Compound	Space group	Case	measured	Functional	Result
Sc2TiNi9	P4/mmm, #123	-	-	DFT (r2SCAN)	bulk resistivity times mean free path along the axis where the product is largest 18.9 ×10⁻¹⁶ Ω m²; degree of transport spin polarisation -1 %
MgInSn2	Cmcm, #63	-	-	DFT (r2SCAN)	ε1 at 633 nm -24; imaginary permittivity ε″ at 633 nm 32
MgVI4	P2/m, #10	sheet, 1 ML	-	rVV10	cleavage energy 0.3 J/m^2
KTl2UBr8	P2/m, #10	-	-	r2SCAN+rVV10	distance to the convex hull 66 meV per atom; atomisation energy per atom 3.27 eV atom⁻¹; ρ 4.67 g/cm^3; formation energy with SOC -1.294 eV atom⁻¹
Ti7FeCo5	Cm, #8	-	-	DFT (PBEsol)	near-Fermi-level density of states (DOS, window half-width ≈ 0.4 eV) 1.158 states/eV per atom; spin polarization around the Fermi energy -2.15 %; ΔE_mix vs. R-3m Ti7Co6 and R-3m Ti7Fe6 6.469 meV per atom
La2YHfP4	P2/m	-	-	DFT (r2SCAN)	ε1 at 633 nm 9.9; imaginary permittivity ε″ at 633 nm 8.3
SrLa2Te3	P-3m1, #164	-	-	r2SCAN+rVV10	Im ε_inter at ħω = 3 eV 1.6; Im ε_inter at ħω = 5 eV 8.4
zinc-blende GaSb	-	diffusion of interstitial argon, neutral charge state	-	RPA+ on r2SCAN's orbitals	three-dimensional diffusion barrier 1.26 eV
In4GaSn	C2/m, #12	-	-	DFT (r2SCAN)	R(450 nm) 82 %; R(550 nm) 82 %; R(633 nm) 81 %; R(650 nm) 81 %
KMo2SbO8	P-1, #2	-	-	r2SCAN with spin–orbit coupling	valence-band spin splitting 0.00 meV; linear-in-k valence-band spin-splitting parameter 0.00 eV Å; conduction band spin-splitting energy 0.00 meV; conduction-band spin-splitting coefficient α 0.00 eV Å
TiPtAl	P63/mmc, #194	-	-	DFT (PBEsol)	formation energy per atom -0.9 eV atom⁻¹
BaNiSn3	I4mm, #107	-	-	DFT (r2SCAN)	relative increase in electrical resistivity with temperature at 300 K 0.35 % per K; electrical resistivity at 77 K 4.1 μΩ·cm; 8 nm wire resistivity at 300 K along the best of three axes 39 μΩ·cm; current-weighted carrier mean free path ℓ (300 K) 10 nm; Drude scattering time τ at 300 K 13 fs; κel at 300 K from the Wiedemann–Franz relation 35 W/(m K)
romarchite (SnO)	-	gallium at the tin position paired with a missing oxygen atom	-	DFT (r2SCAN)	metastable donor level (+/0) above Ev 0.34 eV; metastable acceptor level (0/-) above Ev 0.29 eV
MnPd	Pm-3m, #221	-	MnPd (CuAuI type, P4/mmm): ordered moment = 4.4 μB (for Mn, 298 K, neutron diffraction)	LAK	spin contribution to the Mn magnetic moment 4.25 Bohr magnetons
Ac2NiRhO6	P21/c, #14	-	-	hybrid DFT (HSE06)	calculated minimum direct band gap 1.67 eV
SrCaMg2In4	R-3m, #166	-	-	DFT (r2SCAN)	σ_abs/V for a small spherical nanoparticle in water at λ = 400–700 nm 16 μm²/μm³; σ_abs/V for a small spherical nanoparticle in water at λ = 700–1350 nm 3.9 μm²/μm³